r2SCAN+rVV10 gives Ba₂TeO₅ [Pnma] a cell volume (32 atoms) of 488.3 Å³.
HSE06 hybrid DFT gives LaMn₃(IO₃)(SeO₃)₇ [P1] a cell volume of 590.0 Å³, a number of atoms in the cell of 36 and a volume per atom of 16.39 Å³.